When F-site Cl in alpha-PbO2-type magnesium fluoride (in the growth that favours it most) is calculated with r²SCAN with HSE06 band edges, the E_f(q = +2, EF = E_VBM) is -1.38 eV, the E_f(q = +1, EF = E_VBM) is -0.79 eV and the E_f(q = 0, EF = E_VBM) is 1.27 eV. We ran r²SCAN+U on Mg14CoVO16 (space group Pmmm) and found that its hole effective mass along the c axis is 25 m_e. We ran r²SCAN on tetragonal Pt2NbTi5 (space group P-4m2, no. 115) and found that its interband contribution to ε2 at 3 eV is 10 and its interband contribution to ε2 at 5 eV is 12. We ran r²SCAN on the (10-14) surface plane of rhombohedral PtTi3N (space group R-3c, no. 167) and found that its work function φ is 2.83 eV. We ran HSE06+D3(BJ) on monoclinic ScOI (scandium oxyiodide) (space group C2/m, no. 12) and found that its calculated VBM–CBM gap is 3.07 eV. We ran r²SCAN on orthorhombic In4Mg3 (space group Cmmm, no. 65) and found that its distance between nearest indium atoms is 3.07 Å and its shortest Mg–In distance is 3.12 Å. We ran HSE06 + spin-orbit coupling on triclinic CuAg2PO4 (space group P1, no. 1) and found that its Seebeck coefficient along the maximum-conductivity direction at zero doping and T = 900 K is -692 uV/K, its undoped Seebeck coefficient along the second-best conducting direction at 900 K is -576 uV/K and its undoped Seebeck coefficient along the third-best conducting direction at 900 K is -616 uV/K. We ran r²SCAN+rVV10 on hexagonal ordered MoSe1.5S0.5 (space group P-6m2, no. 187) and found that its average on-site IFC (Mo) is 364 N/m, its average on-site IFC (Se) is 195 N/m and its average on-site IFC (S) is 191 N/m.